{"formula": "Cu8Al7RhO16", "sg": "R-3m", "xc": "B3LYP", "conventional cell volume (hexagonal axes) [Å³]": 1003, "number of atoms in the cell": 96}
{"formula": "ScTa2Ga4", "sg": "I4/mmm", "xc": "DFT (PBEsol)", "conventional cell volume [Å³]": 235.8, "number of formula units Z": 2, "volume per atom [Å³]": 16.84}